r2SCAN meta-GGA gives the indium gallium phosphide InGa3P4 [Pmm2, no. 25] a conventional cell volume of 172.2 Å³ and a number of atoms in the cell of 8.
DFT (PBEsol) predicts that Ag2InBi3 intermetallic [Amm2, no. 38] has a unit cell volume (Z = 2) of 306.3 Å³ and a volume per atom of 25.52 Å³.
r2SCAN meta-GGA gives CoPd4Ag intermetallic [P4/mmm, no. 123] a cell volume V (6 atoms) of 88.38 Å³.
r2SCAN meta-GGA predicts that La2Ta3NbIr4 intermetallic [C222, no. 21] has a volume of the unit cell of 425.2 Å³ and a number of formula units Z of 2.
r2SCAN meta-GGA predicts that post-perovskite calcium iridate has a volume of the unit cell of 226.0 Å³, a number of formula units Z of 4 and a volume per atom of 11.30 Å³.
r2SCAN+rVV10 predicts that the cesium lithium aluminum bromide Cs2LiAlBr6 [Fm-3m, no. 225] has a conventional cell volume of 1183 Å³ and a number of atoms in the cell of 40.
r2SCAN meta-GGA predicts that Ge6Se5Te [C2/m] has a volume of the unit cell (Z = 2) of 563.0 Å³.
r2SCAN meta-GGA predicts that Sc2Cu2STe3 [C2, no. 5] has a unit-cell volume of 373.8 Å³ and a number of formula units Z of 2.
HSE06 hybrid DFT gives SrCaIr2Fe2Ge4 [C222] a unit-cell volume of 367.2 Å³ and a number of formula units Z of 2.
r2SCAN+rVV10 gives the lithium silver niobium oxide Li3AgNb4O12 [R3, no. 146] a unit cell volume (hexagonal axes) of 650.4 Å³ and a number of atoms in the cell of 60.
r2SCAN meta-GGA predicts that Zr2SiAs [P63/mmc] has a unit cell volume (8 atoms) of 164.2 Å³.
r2SCAN meta-GGA predicts that La2SiO5 [Cmc21] has a conventional cell volume of 465.9 Å³, a number of atoms in the cell of 32 and a volume per atom of 14.56 Å³.